{"compound": "SrEuI4", "space_group": "P2/m, no. 10", "method": "r2SCAN+rVV10", "exfoliation energy [meV/Å²]": 9.6, "exfoliation energy [meV/atom]": 62, "layer ionisation energy [eV]": 4.27, "layer electron affinity [eV]": 2.88}
{"compound": "Ca2PbBr6", "space_group": "C2/m, no. 12", "method": "r2SCAN+rVV10", "exfoliation energy [meV/Å²]": 10.2, "exfoliation energy [meV/atom]": 55, "layer ionisation energy [eV]": 7.33}
{"compound": "Nb3WSe8", "space_group": "Cm, no. 8", "method": "r2SCAN+D4", "exfoliation energy [meV/Å²]": 19.4, "exfoliation energy without the dispersion term [meV/Å²]": 5.67}
{"compound": "La2FeCo", "space_group": "R3m, no. 160", "method": "r2SCAN+rVV10", "exfoliation energy [meV/Å²]": 64.6, "exfoliation energy [meV/atom]": 228, "layer states at Fermi level [per eV per atom]": 0.49, "layer work function [eV]": 2.86, "layer net moment [μB per formula unit]": 3.17}
{"compound": "GeSe", "space_group": "Pnma", "method": "r2SCAN+rVV10", "exfoliation energy [meV/Å²]": 29.7, "exfoliation energy [meV/atom]": 128, "layer ionisation energy [eV]": 5.00, "layer electron affinity [eV]": 3.38}
{"compound": "Ga2SeS", "space_group": "P-3m1, no. 164", "method": "vdW-DF3-opt2", "exfoliation energy [meV/Å²]": 17.1, "depth of a free layer's highest filled level below the vacuum's [eV]": 6.256, "net moment of a free layer [μB per nm²]": 0, "calculated excess of a free layer's least direct gap over its band gap [eV]": 0.07, "calculated excess of a free layer's band gap over the crystal's [eV]": 1.09}
{"compound": "AcMgPbI", "space_group": "R-3m", "method": "r2SCAN+rVV10", "exfoliation energy [meV/Å²]": 11.2, "exfoliation energy [meV/atom]": 28, "layer ionisation energy [eV]": 4.34}
{"compound": "Ta7Te12", "space_group": "C2/m, no. 12", "method": "r2SCAN+rVV10", "exfoliation energy [meV/Å²]": 25.5, "exfoliation energy [meV/atom]": 47, "layer states at Fermi level [per eV per atom]": 0.45, "layer work function [eV]": 5.16, "layer net moment [μB per formula unit]": 0.37}